Computed values

ScFeCo2 [R-3m, no. 166] | r2SCAN meta-GGA | site moments (Co): 1.68 μB
HfMnSi [P-62m, no. 189] | r2SCAN meta-GGA | site moments (Hf): -0.26 μB | site moments (Mn): 3.11 μB